Simulation summary

Calculations on MnSO3·3H2O (P212121) with r²SCAN+U+rVV10 yield a maximum local spin magnetic moment μ_spin within a sphere of 4.27 Bohr magnetons and an energy difference E_non-AM − E_AM between the most stable non-altermagnetic and altermagnetic orders of -0.2 meV per magnetic atom. Calculations on Rb2ZnF6 (Fm-3m) with r2SCAN yield a maximum local spin magnetic moment μ_spin within a sphere of 0.44 Bohr magnetons. With r2SCAN, we obtain for RbLa9Ir4O24 (I4/m) a maximum local spin magnetic moment μ_spin within a sphere of 0.81 Bohr magnetons and an energy difference E_non-AM − E_AM between the most stable non-altermagnetic and altermagnetic orders of -0.4 meV per magnetic atom. With r²SCAN+U, we obtain for CdNiPuO₆ (C2/c) a maximum local spin magnetic moment μ_spin within a sphere of 1.26 Bohr magnetons. Calculations on FePtGaO₆ (P-31c) with r²SCAN+U yield a maximum local spin magnetic moment μ_spin within a sphere of 3.99 Bohr magnetons, an average spin splitting in the highest 1 eV of occupied states of 0.025 eV and an average spin splitting within 1 eV above the conduction band minimum of 0.023 eV. With r2SCAN, we obtain for Cr4Mn3 (I4/mmm) a maximum local spin magnetic moment μ_spin within a sphere of 3.77 Bohr magnetons. With r2SCAN, we obtain for hexagonal CoS a maximum local spin magnetic moment μ_spin within a sphere of 1.32 Bohr magnetons. With r2SCAN, we obtain for CaFe₂Si₂ (I4/mmm) a maximum local spin magnetic moment μ_spin within a sphere of 2.35 Bohr magnetons. With r²SCAN+U, we obtain for FeCr₄F₁₂ (Immm) a maximum local spin magnetic moment μ_spin within a sphere of 3.59 Bohr magnetons. With r2SCAN, we obtain for CrMnFeAl (R3m) a maximum local spin magnetic moment μ_spin within a sphere of 3.13 Bohr magnetons. With r2SCAN, we obtain for V₃Al (P2₁/m) a maximum local spin magnetic moment μ_spin within a sphere of 1.03 Bohr magnetons. Calculations on InVMo₂O₈ (P-3m1) with r²SCAN+U yield a maximum local spin magnetic moment μ_spin within a sphere of 1.47 Bohr magnetons.